First-principles data

At the r2SCAN+rVV10 level, InTeBr (space group P2_1/c) shows a unit-cell volume (Z = 4) of 416.9 Å³ and a volume per atom of 34.74 Å³. According to r²SCAN, α-NdB3O6 has a unit-cell volume (Z = 4) of 406.4 Å³ and a volume per atom of 10.16 Å³. According to MACE-MPA-0 (machine-learned potential), Bi2Ba2O5 (space group Ima2) has a unit-cell volume of 733.7 Å³, a number of formula units Z of 4 and a volume per atom of 20.38 Å³. According to r2SCAN-L, Ga2PtV (space group P4/mmm) has a unit-cell volume of 58.07 Å³ and a number of atoms in the cell of 4. According to PBEsol, NaScS2 (space group R-3m) has a unit-cell volume (hexagonal axes) of 235.9 Å³ and a number of atoms in the cell of 12. According to r²SCAN, Sn2In2CuAgS8 (space group Imm2) has a unit-cell volume (28 atoms) of 608.7 Å³. At the r2SCAN+rVV10 level, Sn2InSe2Br (space group P2_1/m) shows a unit-cell volume (Z = 2) of 337.1 Å³. According to LDA, Pd5Hg (space group C2/m) has a unit-cell volume of 356.9 Å³ and a number of atoms in the cell of 24.